{"compound": "Hf2Au", "space_group": "I4/mmm", "method": "PBEsol", "enthalpy of formation [eV atom⁻¹]": -0.45}
{"compound": "LiBeAs", "space_group": "P4/nmm, #129", "method": "r2SCAN", "enthalpy of formation [eV atom⁻¹]": -0.58}
{"compound": "Zr2CI2", "space_group": "P-3m1", "method": "r²SCAN+rVV10", "enthalpy of formation [eV atom⁻¹]": -1.07}
{"compound": "Ca₂OCl₂", "space_group": "P3̄m1, #164", "method": "r²SCAN+rVV10", "enthalpy of formation [eV atom⁻¹]": -2.85}
{"compound": "NaGaS₂", "space_group": "I4̄2d, #122", "method": "r2SCAN", "enthalpy of formation [eV atom⁻¹]": -1.13}
{"compound": "LiZr₂Te₃", "space_group": "R3m, #160", "method": "HSE06", "enthalpy of formation [eV atom⁻¹]": -1.09}
{"compound": "KMgBr₃", "space_group": "P6₃/mmc, #194", "method": "r²SCAN+rVV10", "enthalpy of formation [eV atom⁻¹]": -1.80}
{"compound": "SrIn₂P₂", "space_group": "R3̄m, #166", "method": "r2SCAN", "enthalpy of formation [eV atom⁻¹]": -0.78}